Computed values

Cs2HgI4 (space group P21/m) was studied in r2SCAN and r2SCAN+rVV10, where its ion-clamped dielectric constant equals 3.58, its refractive index (RI) equals 1.89, its birefringence Δn equals 0.074, its electronic zero-frequency reflectivity R(0) equals 0.095, its α_el equals 36.5 Å³ per formula unit and its highest polar longitudinal optical phonon frequency equals 143 cm⁻¹.
Within hybrid DFT (HSE06), Ba2SiTe2S2 (space group P21/m) is found to have an ion-clamped dielectric constant of 5.38, a refractive index (RI) of 2.32, a birefringence Δn of 0.100, an electronic zero-frequency reflectivity R(0) of 0.158 and an α_el of 31.1 Å³ per formula unit.
Within DFT (r2SCAN), Ag7PS6 (space group P213) is found to have an ion-clamped dielectric constant of 7.25, an ionic part of the relative permittivity of 8.52, a refractive index (RI) of 2.69, a birefringence Δn of 0.000, an electronic zero-frequency reflectivity R(0) of 0.210 and an α_el of 45.8 Å³ per formula unit.
BaZrF6 (space group P21/c) was studied in hybrid DFT (HSE06), where its ion-clamped dielectric constant equals 2.40, its refractive index (RI) equals 1.55, its birefringence Δn equals 0.024, its electronic zero-frequency reflectivity R(0) equals 0.046 and its α_el equals 8.62 Å³ per formula unit.
Y2CoPdO6 (space group P21/c) was studied in r2SCAN+U and HSE06, where its ion-clamped dielectric constant equals 6.27, its ionic part of the relative permittivity equals 10.0, its refractive index (RI) equals 2.50, its birefringence Δn equals 0.079, its electronic zero-frequency reflectivity R(0) equals 0.184 and its α_el equals 17.4 Å³ per formula unit.
InGaCl4 (space group Pnma) was studied in hybrid DFT (HSE06), where its ion-clamped dielectric constant equals 3.22, its refractive index (RI) equals 1.79, its birefringence Δn equals 0.049, its electronic zero-frequency reflectivity R(0) equals 0.081 and its α_el equals 17.3 Å³ per formula unit.
Within DFT (r2SCAN), Ba3InB9O18 (space group P63/m) (remark: has imaginary modes) is found to have an ion-clamped dielectric constant of 2.88, a refractive index (RI) of 1.70, a birefringence Δn of 0.111, an electronic zero-frequency reflectivity R(0) of 0.067, an α_el of 33.8 Å³ per formula unit and a highest polar longitudinal optical phonon frequency of 1526 cm⁻¹.
Within DFT (r2SCAN), β-La2WO6 is found to have an ion-clamped dielectric constant of 4.71, an ionic part of the relative permittivity of 30.3, a refractive index (RI) of 2.17, a birefringence Δn of 0.009, an electronic zero-frequency reflectivity R(0) of 0.136 and an α_el of 16.5 Å³ per formula unit.